Computed values

Boltzmann equation in PET-MAD, on a structure that the potential relaxed and DFT didn't gives trigonal ClHf2N2O2PY2 [P-3m1] (temperature: 300) a mean frequency-normalised phonon linewidth at 300 K from MLIP-based Boltzmann transport of 13.30 %. Boltzmann equation in PET-OMat, on a structure that the potential relaxed and DFT didn't gives magnesiochromite (Cr2MgO4) (temperature: 300) a mean frequency-normalised phonon linewidth at 300 K from MLIP-based Boltzmann transport of 0.43 %, a κC/(κP + κC) at 300 K (phonon BTE, ML potential) of 1.32 %, a fraction of the scattering of heat-carrying phonons arising from four-phonon (4ph) processes at 300 K in a Boltzmann transport calculation with a machine learning interatomic potential (MLIP) of 2.2 % and a phonon MFP at 50% of cumulative κL at 300 K from the Boltzmann transport equation with an MLIP of 174.1 nm.